DFT results

When monoclinic Sn4GeC3 [No. 8] is calculated with DFT (PBEsol), the cell volume is 302.8 Å³ and the number of formula units Z is 2.
We ran r2SCAN meta-GGA on monoclinic Sn5PbSe6 [No. 12] and found that its volume of the unit cell (Z = 2) is 663.2 Å³.
When tetragonal SnCo6Cr [No. 123] is calculated with PET-OMat-S (machine-learned potential), the unit cell volume (Z = 1) is 93.36 Å³.
When cubic WCu2O4 [No. 227] is calculated with DFT (PBE), the unit cell volume (Z = 8) is 4523 Å³.
We ran r2SCAN+rVV10 on trigonal PtNa2Br6 [No. 147] and found that its unit cell volume is 266.4 Å³, its number of formula units Z is 1 and its volume per atom is 29.60 Å³.
We ran r2SCAN+rVV10 on ZrIr2CdBi2 [I-42d] and found that its volume of the unit cell (Z = 4) is 537.6 Å³.
We ran MS2 on tetragonal GaBAs2 [No. 115] and found that its volume of the unit cell (4 atoms) is 71.09 Å³.
We ran r2SCAN meta-GGA on monoclinic Zn2AuAg6 [No. 12] and found that its cell volume V is 298.8 Å³ and its number of formula units Z is 2.